Simulation summary

LDA run on cubic MoCr4Ga in F-43m, #216 finished: volume of the unit cell (Z = 4) = 290.6 Å³, volume per atom = 12.11 Å³